CuAg4 [Immm] by DFT-PBEsol → volume of the conventional unit cell (Z = 2) 156.6 Å³, volume per atom 15.66 Å³
KNa2LaI6 [R3] by DFT (r2SCAN) → cell volume V (hexagonal axes) 1309 Å³, number of formula units Z 3
BaSeS [Cc] by DFT (LDA) → unit cell volume (Z = 4) 351.9 Å³
Ga$_{4}$Ni$_{2}$Co$_{5}$Nb$_{4}$ [I-42m] by DFT (r2SCAN) → conventional cell volume (30 atoms) 407.4 Å³
C40 NbSi$_{2}$ [P6$_{4}$22] by DFT (r2SCAN) → cell volume (9 atoms) 130.9 Å³, volume per atom 14.54 Å³
MnCoNi2 [P4/mmm] by DFT (r2SCAN) → volume of the unit cell (Z = 1) 45.64 Å³
Co$_{3}$Ru$_{2}$ [C2/m] by DFT (r2SCAN) → conventional cell volume (10 atoms) 123.3 Å³, volume per atom 12.33 Å³
orthorhombic ZnSiN$_{2}$ by DFT-PBEsol → cell volume V (Z = 4) 164.1 Å³, volume per atom 10.26 Å³
scheelite VScO$_{4}$ by hybrid DFT (HSE06) → conventional cell volume (24 atoms) 250.4 Å³
NiCoMo$_{2}$Ti$_{8}$ [I4/mmm] by r²SCAN+rVV10 → conventional cell volume 363.0 Å³, number of atoms in the cell 24, volume per atom 15.13 Å³
rutile CrO2 [P42/mnm] by r²SCAN+U → unit cell volume (Z = 2) 56.88 Å³
Co$_{4}$Zr$_{3}$Si$_{4}$ [Immm] by DFT (LDA) → volume of the conventional unit cell (Z = 2) 295.2 Å³